Computed values

r²SCAN gives trigonal Cr$_{5}$S$_{6}$ an elongation of the equilibrium shape of 1.03, a flatness of the equilibrium shape of 1, a mean surface energy of the equilibrium shape of 0.70 J/m², a formation energy of a 5 nm particle of -0.883 eV per atom and a sphericity of the equilibrium shape of 0.94. Experimentally, Nb (Im-3m) has a mean surface energy of 2.1 J/m² (high temperature, printed temperature unit doubtful). r²SCAN predicts that bcc Nb has an elongation of the equilibrium shape of 1, a flatness of the equilibrium shape of 1, a share of the equilibrium shape on its main form of face of 54.4 %, a mean surface energy of the equilibrium shape of 2.30 J/m², a formation energy of a 5 nm particle of 0.322 eV per atom and a sphericity of the equilibrium shape of 0.96. r2SCAN+rVV10 gives Sr7Sn10As12 (C2/m) an elongation of the equilibrium shape of 1.02, a flatness of the equilibrium shape of 1.52, a share of the equilibrium shape on its main form of face of 34 %, a mean surface energy of the equilibrium shape of 0.48 J/m², a formation energy of a 5 nm particle of -0.633 eV per atom and a sphericity of the equilibrium shape of 0.84. r²SCAN predicts that Er4Pb2C (I4/mmm) has an elongation of the equilibrium shape of 1, a flatness of the equilibrium shape of 1.791, a share of the equilibrium shape on its main form of face of 49 %, a mean surface energy of the equilibrium shape of 0.95 J/m², a formation energy of a 5 nm particle of -0.547 eV per atom and a sphericity of the equilibrium shape of 0.83.